First-principles data

Within HSE06, Cu₄PtO₅ (P4₂/m, No. 84) is found to have a bulk modulus in HSE06 of 171 GPa, a shear modulus in HSE06 of 43 GPa and a Young's modulus in HSE06 of 118 GPa.
InF₃ (R3̄c, No. 167) was studied in HSE06 (remark: relaxed again to an a axis 6% longer than its try's), where its bulk modulus in HSE06 equals 16 GPa, its shear modulus in HSE06 equals 22 GPa and its Young's modulus in HSE06 equals 44 GPa.
Within HSE06, Cu2HgSiSeS3 (Cm) is found to have a bulk modulus in HSE06 of 70 GPa, a shear modulus in HSE06 of 29 GPa and a Young's modulus in HSE06 of 77.5 GPa.